1. ordered W0.5Mo0.5N (Pmm2): PET-OMat-S (machine-learned potential) cell volume (4 atoms) 41.06 Å³
2. Rb2LiScSb2 (P-4m2): r²SCAN cell volume 204.0 Å³, number of formula units Z 1, volume per atom 34.00 Å³
3. C14H15NO2S (P-1): r²SCAN+rVV10 cell volume (Z = 2) 616.4 Å³, volume per atom 9.340 Å³
4. HfGe2SiO8 (C2/m): r²SCAN cell volume 231.6 Å³, number of atoms in the cell 24
5. Cs3TaO3(O2) (Pnma): r²SCAN+rVV10 cell volume (Z = 4) 811.8 Å³, volume per atom 22.55 Å³
6. Ir2Rh4Al3Ga3 (Pmmm): CHGNet 0.3.0 (machine-learned potential) cell volume (12 atoms) 166.9 Å³
7. calcium chromium oxide CaCrO4 (I4_1/amd): PET-OMAD-S (machine-learned potential) cell volume 323.4 Å³, number of formula units Z 4
8. PtMoSe4 (P3m1): GFN1-xTB (tight binding) (remark: doubtful: it relaxed to a cell whose proportions differ from the given one's by over 8%) cell volume 116.7 Å³, number of atoms in the cell 6
9. strontium lanthanum nitride Sr5LaN4 (C2/m): PBEsol cell volume 467.4 Å³, number of atoms in the cell 20
10. ZnAlAsS (R3m): r²SCAN+rVV10 cell volume (hexagonal axes) 253.0 Å³, number of atoms in the cell 12, volume per atom 21.08 Å³
11. RaBe2P2 (I4/mmm): r²SCAN+D3(BJ)-ATM cell volume 186.5 Å³, number of formula units Z 2
12. Ir2PtNiAl2 (P4mm): LDA cell volume 77.97 Å³, number of formula units Z 1
13. aluminum tantalum oxide AlTaO4 (C2/m): PBE cell volume (Z = 4) 290.2 Å³
14. barium platinum copper antimonide Ba2PtCuSb2 (P-6m2): r²SCAN cell volume (Z = 1) 177.9 Å³
15. LaHSe (P6_3/mmc): r²SCAN cell volume (6 atoms) 118.9 Å³, volume per atom 19.81 Å³
16. titanium cobalt silicide TiCoSi (P-62m): MACE-MPA-0 (machine-learned potential) cell volume (Z = 3) 116.4 Å³
17. calcium mercury oxide CaHgO2 (P6_3/mmc): PET-OMAD-S (machine-learned potential) cell volume 135.7 Å³, number of atoms in the cell 8
18. yttrium rhodium phosphide YRh4P3 (P4/mmm): r²SCAN+SOC cell volume (Z = 1) 119.0 Å³
19. Ti2ZrRuO8 (Immm): SevenNet-0 (machine-learned potential) cell volume 274.6 Å³, number of atoms in the cell 24
20. intermetallic HfFe2In (P4/mmm): MACE-MPA-0 (machine-learned potential) cell volume (4 atoms) 62.19 Å³, volume per atom 15.55 Å³
21. SrRuTeO6 (P312): MACE-MPA-0 (machine-learned potential) cell volume 133.4 Å³, number of formula units Z 1
22. α-GeTe (R3m): r²SCAN+rVV10 cell volume (hexagonal axes) 163.0 Å³, number of atoms in the cell 6
23. Co2Ni6Si3Ge (P3m1): PET-OMat-S (machine-learned potential) cell volume 133.1 Å³, number of formula units Z 1
24. ordered Bi2S1.5Te1.5 (R3m): PBE+D3(BJ) cell volume (hexagonal axes, 30 atoms) 875.6 Å³, volume per atom 29.19 Å³
25. intermetallic MoAl3 (P4/mmm): r²SCAN cell volume (Z = 1) 62.12 Å³
26. Mg2Al (P63/mmc): LDA cell volume 119.9 Å³, number of formula units Z 2
27. intermetallic LiZrPdIn (F-43m): PBEsol cell volume 269.4 Å³, number of formula units Z 4
28. Pb3ZnSTe3 (Amm2): WC cell volume 491.2 Å³, number of atoms in the cell 16, volume per atom 30.70 Å³
29. Ca4GeSe5 (I4): HISS+SOC cell volume (20 atoms) 515.8 Å³, volume per atom 25.79 Å³
30. Bi2SCl (R-3m): r²SCAN+rVV10 cell volume (hexagonal axes) 732.2 Å³, number of atoms in the cell 24
31. cesium gallium oxide CsGaO2 (Fd-3m): r²SCAN+rVV10 cell volume (32 atoms) 587.9 Å³, volume per atom 18.37 Å³
32. YGaI2Cl2 (P-1): r²SCAN+rVV10 cell volume 419.8 Å³, number of formula units Z 2